DFT results

At the r2SCAN level, the Mg-Zr-Bi compound MgZrBi (space group P4/nmm) shows a width of the photon-energy range with indefinite permittivity of 0.00 eV, a chroma of 3, a L* of 77, a redness (a*) of -3, a b* component in CIE L*a*b* color space of 1 and a lowest of the three principal plasma energies of 4.06 eV.

According to r²SCAN+rVV10, BiSb<sub>2</sub>Se<sub>3</sub> (space group P-3m1) has a width of the photon-energy range with indefinite permittivity of 0.00 eV, a chroma of 6, a L* of 80, a redness (a*) of -2, a b* component in CIE L*a*b* color space of -6 and a fraction of incident solar radiation absorbed by a flat surface of 48 %.

According to r2SCAN, the Hf-Sn compound Hf<sub>2</sub>Sn (space group P6<sub>3</sub>/mmc) has a width of the photon-energy range with indefinite permittivity of 0.00 eV, a chroma of 4, a L* of 77, a redness (a*) of 2, a b* component in CIE L*a*b* color space of 3 and a lowest of the three principal plasma energies of 2.12 eV.

At the r2SCAN level, Heusler ScPd2In (space group Fm-3m) shows a width of the photon-energy range with indefinite permittivity of 0.00 eV, a chroma of 12, a L* of 65, a redness (a*) of 12, a b* component in CIE L*a*b* color space of 0.0 and a lowest of the three principal plasma energies of 5.90 eV.

At the r2SCAN level, Mg2Pd5Te (space group Pbam) shows a width of the photon-energy range with indefinite permittivity of 0.00 eV, a chroma of 5.6, a L* of 81, a redness (a*) of -2, a b* component in CIE L*a*b* color space of 5 and a lowest of the three principal plasma energies of 3.76 eV.